When VTi2Ba3N6 in P4/nmm, #129 is calculated with r²SCAN, the magnetic moment per formula unit is 0.00 μB.
When K2SnBr6 in Pc is calculated with r2SCAN+rVV10, the magnetic moment per formula unit is 0.00 μB.
When SnMn3Ca3O8 in R-3m, #166 is calculated with HSE, the magnetic moment per formula unit is 0.00 μB.
When isoferroplatinum (Pt3Fe) is calculated with GGA-PBEsol (remark: not the ground state), the magnetic moment per formula unit is 4.1 μB.
When trilead tetraoxide (Pb3O4) in P-1, #2 is calculated with r2SCAN+rVV10, the magnetic moment per formula unit is 0.00 μB.
When AlCdAsSe in Pmn21, #31 is calculated with r²SCAN, the magnetic moment per formula unit is 0.00 μB.
When Au2Ni4Si7 in C2/m, #12 is calculated with r²SCAN, the magnetic moment per formula unit is 0.00 μB.
When Al2Ca2Ge2Te in P3m1, #156 is calculated with r²SCAN, the magnetic moment per formula unit is 0.00 μB.
When Pd3Co5 in P-6m2, #187 is calculated with GGA-PBE (remark: another spin order may be lower), the magnetic moment per formula unit is 9.50 μB.
We ran r2SCAN+rVV10 on RbUSeS in R3m and found that its magnetic moment per formula unit is 3.0 μB.
We ran PBEsol+SOC on PdCeP in P63/mmc, #194 (remark: other calculations of this phase find no net moment) and found that its magnetic moment per formula unit is 0.86 μB.
When bismuth disulfide (BiS2) in C2/m, #12 is calculated with vdW-DF-cx, the magnetic moment per formula unit is 0.00 μB.
When CsAs4O6I in P6/mmm, #191 is calculated with vdW-DF3-opt2, the magnetic moment per formula unit is 0.00 μB.
When Al2Mg2Se5 in P-3m1, #164 is calculated with rev-vdW-DF2, the magnetic moment per formula unit is 0.00 μB.
We ran r²SCAN on MoCo2Ir in Amm2 and found that its magnetic moment per formula unit is 0.00 μB.
When SnAgY2 in P21/m, #11 is calculated with r²SCAN, the magnetic moment per formula unit is 0.89 μB.